Simulation summary

According to r2SCAN meta-GGA, MgAu$_{5}$Zn$_{4}$ [P4/mmm] has a states at Fermi level with spin-orbit coupling of 0.23 per eV per atom.
At the r²SCAN+DMFT at 600 K with a fixed double counting level, Mn$_{6}$Fe$_{4}$Ge$_{5}$Si [Amm2] (double counting: fixed, kelvin: 600) shows a magnetic ions' share of the states at the poorer edge of the gap by DMFT, taken as 0 if there is no gap or a wide band sets it of 0.00 %.